Simulation summary

Within r2SCAN+U shifted to the HSE06 gap, MnCo3Li3O8 in C2/m, monoclinic is found to have a static index of refraction (electronic only) of 2.29, an ε_∞ of 5.23, a n at 589 nm of 2.40, a zero-frequency electronic birefringence Δn(0) of 0.297, an optical birefringence at 589 nm of 0.350 and an Abbe number of 15.
LaCoAsO6 in C2 was studied in r2SCAN+U shifted to the HSE06 gap, where its static index of refraction (electronic only) equals 2.19, its ε_∞ equals 4.81, its n at 589 nm equals 2.31, its zero-frequency electronic birefringence Δn(0) equals 0.149, its optical birefringence at 589 nm equals 0.202 and its Abbe number equals 12.
Within r2SCAN shifted to the HSE06 gap, PuBaCsO4 in I4mm, tetragonal is found to have a static index of refraction (electronic only) of 1.96, an ε_∞ of 3.84, a n at 589 nm of 2.01, a zero-frequency electronic birefringence Δn(0) of 0.146, an optical birefringence at 589 nm of 0.154 and an Abbe number of 22.
CeBr3Cl in Imma, orthorhombic was studied in r2SCAN+rVV10 shifted to the HSE06 gap, where its static index of refraction (electronic only) equals 2.09, its ε_∞ equals 4.38, its n at 589 nm equals 2.40, its zero-frequency electronic birefringence Δn(0) equals 0.372, its optical birefringence at 589 nm equals 0.492 and its direct-transition absorption onset at α = 1 × 10⁴ cm⁻¹ equals 2.17 eV.